DFT results

At the r2SCAN+rVV10 level, CuSe4SnZn2 in #121 shows an ε2^inter(3 eV) of 5.3 and an ε2^inter(5 eV) of 7.9. According to r2SCAN+U, K2Fe(SO4)2·2H2O in #2 has an elastic stiffness constant C44 of 14.2 GPa, an elastic stiffness constant C55 of 24.6 GPa, an elastic stiffness constant C66 of 13.4 GPa, an elastic stiffness constant C14 of 6.2 GPa, an elastic stiffness constant C15 of -2.0 GPa and an elastic stiffness constant C16 of -5.7 GPa. At the r2SCAN+D3(BJ)-ATM level, the point defect Ag_{Al} in rhombohedral LAO in #167 (sublattice concentration 1/8) shows a substitution energy of 10.37 eV. At the r2SCAN+rVV10 level, BeSe4Zn3 in #121 shows a magnetic moment of 0.00 μB per atom. According to r²SCAN, HfRu5Si2Zr2 in #127 has an average interband ε₂ between 800 and 2500 nm of 18. According to r²SCAN, Ag2MgSe4Ti in #82 (shear strain of +0.75% between the [110] and [001] directions) has a wavenumber of the lowest-lying optical phonon at the Brillouin zone centre (negative if imaginary) of 27.01 cm^-1. At the LDA level, AlN3Y2 in #71 ((010)-plane biaxial strain: +1.6%) shows a mean atomic volume of 12.6 A^3/atom. At the HSE level, the point defect N_{Te} in Bi3LaTe6 in #11 (at (0.97, 0.25, 0.11) on a 2e lattice site) shows an acceptor level (−/0) above Ev of 0.00 eV and an acceptor level (−/0) below Ec of 1.13 eV. According to r2SCAN with HSE06 band edges, the point defect F_{O} in tetragonal strontium magnesium tungstate (8h position, fractional coordinates 0.22, 0.29, 0) (remark: further charges may be stable) has an unpaired-electron count n_unp at a net charge of +1 of 0.00 and an unpaired-electron count n_unp at a net charge of 0 of 1. According to r2SCAN+U, βII-lithium manganese silicate (remark: without LO-TO splitting) has a highest phonon wavenumber at q = 0 (without LO–TO splitting) of 922 cm^-1. At the r2SCAN+U+rVV10 level, CCoFO3 in #2 shows a formation energy of -1.54 eV per atom. At the HSE06 + spin-orbit coupling level, Ag2MgSe4Sn in #82 shows an intrinsic Seebeck coefficient along the a axis at 900 K of -539 μV K⁻¹ and an intrinsic Seebeck coefficient along the c axis at 900 K of -502 μV K⁻¹. According to r2SCAN with HSE06 band edges, the point defect H_{i} in double perovskite InO6Sr2Ta has a transition level (−/+) above Ev of 4.28 eV and a transition level (−/+) below Ec of 1.56 eV. According to r²SCAN, ScMg2Pt3 in P4/mmm has a volume-normalized absorption cross section of a small nanosphere in water (400–700 nm) of 24 μm²/μm³ and a volume-normalized absorption cross section of a small nanosphere in water (700–1350 nm) of 4.5 μm²/μm³. At the HSE06 + spin-orbit coupling level, electrons in ScAs3S6 in P21/m shows a thermoelectric power at 600 K and a carrier density of 1e+18 cm⁻³ of -572 μV K⁻¹, a thermoelectric power at 600 K and a carrier density of 1e+19 cm⁻³ of -374 μV K⁻¹ and a thermoelectric power at 600 K and a carrier density of 1e+20 cm⁻³ of -180 μV K⁻¹. At the r²SCAN level, La2Pd4Sn3Zn in #115 shows a mean La Bader volume of 23.4 Å3, a mean Pd Bader volume of 22.6 Å3, a mean Zn Bader volume of 16.2 Å3 and a mean Sn Bader volume of 22.3 Å3.